{"compound": "zinc germanium nitride (ZnGeN2)", "space_group": "R3m", "method": "PBEsol+D3(BJ)", "unit cell volume (hexagonal axes, Z = 3) [Å³]": 137.4}
{"compound": "alpha-quartz GeO2", "space_group": "P3221", "method": "SevenNet-0 (machine-learned potential)", "unit cell volume (9 atoms) [Å³]": 128.9}
{"compound": "rock-salt sodium iodide", "method": "DFT (LDA)", "unit cell volume (8 atoms) [Å³]": 245.0}
{"compound": "silver gallium telluride (AgGaTe2)", "space_group": "Fdd2", "method": "DFT-PBEsol", "unit cell volume (Z = 8) [Å³]": 952.2}
{"compound": "In6ReO12 (indium rhenium oxide)", "space_group": "R-3", "method": "DFT-r2SCAN", "unit cell volume (hexagonal axes) [Å³]": 701.7, "number of formula units Z": 3, "volume per atom [Å³]": 12.31}
{"compound": "manganese aluminum boride MAB phase", "space_group": "Cmmm", "method": "DFT-r2SCAN", "unit cell volume [Å³]": 88.95, "number of atoms in the cell": 10}
{"compound": "InAl4P2N3", "space_group": "R3m", "method": "DFT-PBEsol", "unit cell volume (hexagonal axes, Z = 3) [Å³]": 450.1, "volume per atom [Å³]": 15.00}
{"compound": "Ni3PdZn4As4 (nickel palladium zinc arsenide)", "space_group": "P-43m", "method": "MACE-MPA-0 (machine-learned potential)", "unit cell volume [Å³]": 193.2, "number of atoms in the cell": 12}
{"compound": "alpha-krypton difluoride", "method": "rVV10", "unit cell volume (Z = 2) [Å³]": 109.6, "volume per atom [Å³]": 18.26}
{"compound": "CsKTeCl4I2", "space_group": "I-4m2", "method": "WC", "unit cell volume (Z = 2) [Å³]": 632.6}
{"compound": "La3As4", "space_group": "Cm", "method": "r2SCAN+rVV10", "unit cell volume [Å³]": 804.7, "number of atoms in the cell": 28}
{"compound": "intermetallic ZrTiPt", "space_group": "Imma", "method": "PET-OMAD-S (machine-learned potential)", "unit cell volume [Å³]": 209.1, "number of atoms in the cell": 12, "volume per atom [Å³]": 17.42}
{"compound": "Sr3Lu2Fe2Nb2As2N6S", "space_group": "Immm", "method": "DFT-r2SCAN", "unit cell volume [Å³]": 638.3, "number of atoms in the cell": 36}
{"compound": "intermetallic NiPt3Ag5", "space_group": "Imm2", "method": "DFT-r2SCAN", "unit cell volume [Å³]": 285.0, "number of formula units Z": 2}
{"compound": "LuAgSe2 (lutetium silver selenide)", "space_group": "P-3m1", "method": "DFT-r2SCAN", "unit cell volume [Å³]": 93.32, "number of atoms in the cell": 4}
{"compound": "Ca2MgAs2 (calcium magnesium arsenide)", "space_group": "Cmc2_1", "method": "r2SCAN+rVV10", "unit cell volume [Å³]": 500.0, "number of atoms in the cell": 20}
{"compound": "NiCuAl", "space_group": "I-4m2", "method": "DFT-PBE", "unit cell volume (Z = 2) [Å³]": 86.47}
{"compound": "LaMo2Si2C", "space_group": "P4/mmm", "method": "HSE12s", "unit cell volume (Z = 1) [Å³]": 96.50, "volume per atom [Å³]": 16.08}
{"compound": "Zr4Pd2O", "space_group": "Fd-3m", "method": "DFT-PBEsol", "unit cell volume (Z = 16) [Å³]": 1900}
{"compound": "Hf4Ta2Nb2Si3Ge", "space_group": "C2", "method": "DFT-PBEsol", "remark": "doubtful: it relaxed to a cell whose proportions differ from the given one's by over 8%", "unit cell volume [Å³]": 419.9, "number of atoms in the cell": 24, "volume per atom [Å³]": 17.50}
{"compound": "Li4ZnBr6 (lithium zinc bromide)", "space_group": "Cc", "method": "r2SCAN+rVV10", "unit cell volume (44 atoms) [Å³]": 1127, "volume per atom [Å³]": 25.62}
{"compound": "intermetallic Mg4PdSn", "space_group": "I422", "method": "HSE12s+SOC", "unit cell volume [Å³]": 255.2, "number of atoms in the cell": 12}
{"compound": "Mg3HgO4 (magnesium mercury oxide)", "space_group": "Cmmm", "method": "SevenNet-0 (machine-learned potential)", "unit cell volume [Å³]": 179.2, "number of atoms in the cell": 16, "volume per atom [Å³]": 11.20}
{"compound": "zirconium disulfide (ZrS2)", "space_group": "R-3m", "method": "HSE06+D3", "unit cell volume (hexagonal axes) [Å³]": 213.7, "number of atoms in the cell": 9}